First-principles data

When F4 K1 Ni1 (Cmcm, No. 63) is calculated with r2SCAN+U, the volume is 14.1 Å³/atom. When cubic AlP is calculated with LDA+SOC, the hole mass (harmonic mean over directions) is 0.345 m_e. We ran HSE06 on Cl1 Li3 Se1 (R3m, No. 160) and found that its theoretical band gap is 4.30 eV. We ran PBEsol, of the electrons alone, at long wavelengths on O6 Pr2 Rh1 Sc1 (P2_1/c, No. 14) and found that its refractive index is 2.478 and its birefringence is 0.055.